Simulation summary

| compound | symmetry | theory | result |
|---|---|---|---|
| Na2TiO3 | C2/c | the Bethe-Salpeter equation (on r²SCAN's bands) | total oscillator strength f_tot of the first bright exciton 0.12 per nm³; singlet–triplet energy gap ΔEST 76.4 meV; oscillator strength of the first bright exciton along its strongest polarization direction 0.4 per nm³; Eb^BSE (lowest singlet exciton) 1.387 eV; energy of the first bright exciton relative to the lowest singlet exciton 109 meV; splitting between the lowest singlet and the first non-dark singlet 44 meV |
| CsNH2 | P21/m | the Bethe-Salpeter equation (on r²SCAN's bands) | total oscillator strength f_tot of the first bright exciton 1.03 per nm³; singlet–triplet energy gap ΔEST 272.4 meV; Eb^BSE (lowest singlet exciton) 0.795 eV; energy of the first bright exciton relative to the lowest singlet exciton 122 meV |
| H20Si17O7F14 | P1 | the Bethe-Salpeter equation (on r²SCAN's bands) | total oscillator strength f_tot of the first bright exciton 4.43 per nm³; singlet–triplet energy gap ΔEST 462.7 meV; oscillator strength of the first bright exciton along its strongest polarization direction 13.3 per nm³; Eb^BSE (lowest singlet exciton) 1.406 eV; energy of the first bright exciton relative to the lowest singlet exciton 0.000 meV; splitting between the lowest singlet and the first non-dark singlet 0.000 meV |
| NH4AgMoS4 | I-4 | the Bethe-Salpeter equation (on r²SCAN's bands) | total oscillator strength f_tot of the first bright exciton 0.64 per nm³; singlet–triplet energy gap ΔEST 210.4 meV; oscillator strength of the first bright exciton along its strongest polarization direction 1.0 per nm³; Eb^BSE (lowest singlet exciton) 0.724 eV; splitting between the lowest singlet exciton and the first bright exciton 191 meV |